DFT results

We ran WC on CsBr (space group P63/mmc) and found that its conventional cell volume (4 atoms) is 185.7 Å³.
We ran PET-OMat-S (machine-learned potential) on ScYN2 (space group #123) and found that its conventional cell volume is 52.93 Å³, its number of atoms in the cell is 4 and its volume per atom is 13.23 Å³.
We ran GGA-PBEsol on sodium cadmium phosphate (NaCdPO4) (space group #82) and found that its conventional cell volume is 216.4 Å³ and its number of atoms in the cell is 14.
We ran r²SCAN+D3 on GdSBr (space group #14) and found that its conventional cell volume is 314.8 Å³ and its number of atoms in the cell is 12.
When Pd2LiH4 (space group #63) is calculated with r²SCAN, the conventional cell volume is 231.0 Å³ and the number of atoms in the cell is 28.
When InScN2 (space group #12) is calculated with GGA-PBEsol, the conventional cell volume (24 atoms) is 285.3 Å³.
We ran r²SCAN on Ga2Cr (space group #15) and found that its conventional cell volume is 181.8 Å³ and its number of atoms in the cell is 12.
We ran r²SCAN on Ni5InAs (space group P4/mmm) and found that its conventional cell volume (Z = 1) is 89.74 Å³.
When orthorhombic FeSe (space group Cmme) is calculated with rVV10, the conventional cell volume (8 atoms) is 155.1 Å³ and the volume per atom is 19.39 Å³.
When Tl3BSe3 (space group #11) is calculated with r²SCAN+rVV10, the conventional cell volume is 379.7 Å³ and the number of atoms in the cell is 14.
We ran revPBE+D3 on β-Ti3Au (space group Pm-3n) and found that its conventional cell volume (Z = 2) is 124.5 Å³.
When HfRb2S4 (space group #61) is calculated with r²SCAN+rVV10, the conventional cell volume is 1530 Å³ and the number of atoms in the cell is 56.
We ran r²SCAN on AlInGa4As6 (space group Cm) and found that its conventional cell volume is 567.7 Å³, its number of formula units Z is 2 and its volume per atom is 23.66 Å³.
When ZrCaAsPO8 (space group #8) is calculated with MACE-MPA-0 (machine-learned potential), the conventional cell volume is 345.4 Å³ and the number of atoms in the cell is 24.
We ran r²SCAN on Nb3CN2 (space group Amm2) and found that its conventional cell volume is 140.7 Å³, its number of atoms in the cell is 12 and its volume per atom is 11.72 Å³.
We ran CHGNet 0.3.0 (machine-learned potential) on KSrCO3F (space group P-6m2) and found that its conventional cell volume (Z = 1) is 116.4 Å³.